Calculated properties

monoclinic C6H10Cl2Cu2N2O2 [C2/c, no. 15] by r2SCAN+rVV10 => E_hull 223 meV atom⁻¹, cohesive energy per atom 4.34 eV per atom, density 2.09 g cm⁻³